First-principles data

Formula  Space group  Method  Result
triclinic MgGaAlTe2Se2  P1  r2SCAN+rVV10  mean onsite force constant of the magnesium atoms 86 N/m; mean onsite force constant of the gallium atoms 142 N/m; mean onsite force constant of the aluminum atoms 154 N/m; mean onsite force constant of the tellurium atoms 114 N/m; mean onsite force constant of the selenium atoms 121 N/m
cubic Hf6Al6N  Fd-3m  r2SCAN  mean onsite force constant of the hafnium atoms 180 N/m; mean onsite force constant of the aluminum atoms 141 N/m; mean onsite force constant of the nitrogen atoms 159 N/m
monoclinic Hg2ZnSe3  Cc  r2SCAN+rVV10  mean onsite force constant of the mercury atoms 69 N/m; mean onsite force constant of the zinc atoms 94 N/m; mean onsite force constant of the selenium atoms 120 N/m
rhombohedral K4MgBr6  R-3c  r2SCAN+rVV10  mean onsite force constant of the potassium atoms 29 N/m; mean onsite force constant of the magnesium atoms 69 N/m; mean onsite force constant of the bromine atoms 44 N/m
YBiOS2  P4/nmm  r2SCAN+rVV10  mean onsite force constant of the yttrium atoms 192 N/m; mean onsite force constant of the bismuth atoms 122 N/m; mean onsite force constant of the oxygen atoms 184 N/m; mean onsite force constant of the sulfur atoms 81 N/m
NiAs-type MgTe  P63/mmc  r2SCAN+rVV10  mean onsite force constant of the magnesium atoms 51 N/m; mean onsite force constant of the tellurium atoms 82 N/m
cubic Rb2YPuO6  Fm-3m  r2SCAN  mean onsite force constant of the rubidium atoms 58 N/m; mean onsite force constant of the yttrium atoms 182 N/m; mean onsite force constant of the plutonium atoms 772 N/m; mean onsite force constant of the oxygen atoms 140 N/m
tetragonal RbK2Mn2F7  I4/mmm  r2SCAN+U  mean onsite force constant of the rubidium atoms 44 N/m; mean onsite force constant of the potassium atoms 37 N/m; mean onsite force constant of the manganese atoms 180 N/m; mean onsite force constant of the fluorine atoms 71 N/m
orthorhombic AgCu2PS4  Pmn21  r2SCAN  mean onsite force constant of the silver atoms 47 N/m; mean onsite force constant of the copper atoms 63 N/m; mean onsite force constant of the phosphorus atoms 298 N/m; mean onsite force constant of the sulfur atoms 158 N/m
SrSi6  Cmcm  r2SCAN  mean onsite force constant of the strontium atoms 59 N/m; mean onsite force constant of the silicon atoms 148 N/m
monoclinic NiCr2S4  C2/m  r2SCAN  mean onsite force constant of the nickel atoms 90 N/m; mean onsite force constant of the chromium atoms 183 N/m; mean onsite force constant of the sulfur atoms 152 N/m
monoclinic K2Ni(CO3)2·4H2O  P21/c  r2SCAN+U+rVV10  mean onsite force constant of the potassium atoms 47 N/m; mean onsite force constant of the nickel atoms 220 N/m; mean onsite force constant of the hydrogen atoms 232 N/m; mean onsite force constant of the carbon atoms 890 N/m; mean onsite force constant of the oxygen atoms 442 N/m